Simulation summary

r2SCAN+U run on alpha-nickel(II) molybdate, calculated at 300 K finished: lattice thermal conductivity = 5.0 W/(m K), isotopically pure lattice thermal conductivity = 5.1 W/(m K), lattice thermal conductivity in 100 nm grains = 3.4 W/(m K), lattice thermal diffusivity = 2.0 mm²/s, isochoric heat capacity = 2.50 MJ/(m³ K), heat capacity weighted anharmonic linewidth percent of frequency = 2.1
r2SCAN run on Cd3PtO2(BO3)2 (C2/m, No. 12) finished: electrons per atom (filled shells, Cd 4d) = 9.9, band centre from the valence band top (filled shells, Cd 4d) = -6.48 eV, electrons per atom (filled shells, Pt 5d) = 7.7, band centre from the valence band top (filled shells, Pt 5d) = -3.34 eV, electrons per atom (filled shells, B 2p) = 1.0, band centre from the valence band top (filled shells, B 2p) = -4.65 eV
r2SCAN run on molybdenum mononitride (P31c, No. 159) finished: lattice constant a = 5.738 Å, lattice constant c = 5.635 Å
r2SCAN run on chalcopyrite-type LiPN2, calculated at 600 K finished: lattice thermal conductivity within one 100 nm grain (a) = 13 W/(m K), lattice thermal conductivity within one 100 nm grain (b) = 13 W/(m K), lattice thermal conductivity within one 100 nm grain (c) = 14 W/(m K)
r2SCAN run on Pt5SnSi (P4/mmm) finished: interband ε2 (0.5 eV) = 14, interband ε2 (0.75 eV) = 18, interband ε2 (1 eV) = 22, interband ε2 (1.25 eV) = 63, interband ε2 (1.5 eV) = 56, interband ε2 (2 eV) = 28
r2SCAN run on Y2Ni3Si (P63/mmc, No. 194) finished: energy of formation = -0.6 eV/atom
PBEsol+DMFT run on Co2SeS (P-3m1, No. 164) finished: largest lasting moment of a d shell in the paramagnet = 0.483 μB, largest instantaneous moment of a d shell = 1.486 μB, mass enhancement of the quasiparticles = 1.750
HSE06 run on Ir3SiGe (P2/m, No. 10), superlattice period 1 + 1 finished: calculated band gap = 0.0 eV